Calculated properties

ErMn3Ni4O12 (Im-3, no. 204) was studied in PBE+U, where its unit cell volume equals 398.4 Å³ and its number of atoms in the cell equals 40.
KMo2Se4 (Pmm2) was studied in r2SCAN, where its unit cell volume equals 341.2 Å³ and its number of formula units Z equals 2.
Within GFN1-xTB (tight binding), W3VS6Se2 (Imm2, no. 44) is found to have a unit cell volume of 405.6 Å³, a number of formula units Z of 2 and a volume per atom of 16.90 Å³.
RuIr4 (R-3m, no. 166) was studied in HSE06, where its unit cell volume (hexagonal axes, 15 atoms) equals 207.4 Å³.
Mn2V3AlS8 (R-3m) was studied in PBEsol, where its unit cell volume (hexagonal axes, 42 atoms) equals 728.3 Å³.
Within optB86b-vdW, tungsten oxytetrafluoride (WOF4) (P-1, no. 2) is found to have a unit cell volume (Z = 4) of 348.0 Å³.
Within r2SCAN+D3(BJ), MgCdPt3Si (R3m) is found to have a unit cell volume (hexagonal axes, 18 atoms) of 288.8 Å³ and a volume per atom of 16.04 Å³.
Mg6(NO3)(OH)7F4 (P2_1, no. 4) was studied in r2SCAN+rVV10, where its unit cell volume (56 atoms) equals 529.8 Å³.
Within r2SCAN+rVV10, antimony trioxide (Sb2O3) (P2_1/c, no. 14) is found to have a unit cell volume (20 atoms) of 346.0 Å³.
Within r2SCAN, Sc3ZnO (Pm-3m, no. 221) is found to have a unit cell volume (Z = 1) of 82.07 Å³ and a volume per atom of 16.41 Å³.
Zn2Ga2O5 (Imm2, no. 44) was studied in r2SCAN, where its unit cell volume equals 232.0 Å³, its number of formula units Z equals 2 and its volume per atom equals 12.89 Å³.
BaBi2F8 (Imm2, no. 44) was studied in PBE, where its unit cell volume equals 335.1 Å³ and its number of atoms in the cell equals 22.
Within r2SCAN+SOC, YNiAuZn (R3m) is found to have a unit cell volume (hexagonal axes) of 219.1 Å³ and a number of formula units Z of 3.
CaC4Se4 (I4_1/amd, no. 141) was studied in r2SCAN, where its unit cell volume equals 986.7 Å³ and its number of atoms in the cell equals 36.
Within r2SCAN, SnGeO4 (P2/c) is found to have a unit cell volume of 125.3 Å³ and a number of atoms in the cell of 12.
Within r2SCAN, antiperovskite Mg3AsN (Pm-3m) is found to have a unit cell volume of 74.30 Å³ and a number of formula units Z of 1.
Within PBEsol, Ti4C (R-3m, no. 166) is found to have a unit cell volume (hexagonal axes, 15 atoms) of 218.3 Å³ and a volume per atom of 14.55 Å³.
Sr3Cu2Sc2O5S2 (I4/mmm, no. 139) was studied in B3LYP, where its unit cell volume equals 447.4 Å³, its number of formula units Z equals 2 and its volume per atom equals 15.98 Å³.
TaVO5 (Pmn2_1, no. 31) was studied in PBE, where its unit cell volume (14 atoms) equals 186.6 Å³.
Within HSEsol, PdNi2Ga (P4/mmm, no. 123) is found to have a unit cell volume (4 atoms) of 49.73 Å³.
Within r2SCAN+SOC, TaMo4N5 (Amm2) is found to have a unit cell volume of 204.3 Å³ and a number of atoms in the cell of 20.
Cs2BaEuI6 (R3, no. 146) was studied in PBE, where its unit cell volume (hexagonal axes, Z = 3) equals 1953 Å³ and its volume per atom equals 65.09 Å³.
Within PET-OMat-S (machine-learned potential), Sr2GaPN4 (P4mm) is found to have a unit cell volume (Z = 1) of 108.9 Å³.
Within PBE, wurtzite gallium antimonide is found to have a unit cell volume (Z = 2) of 120.0 Å³.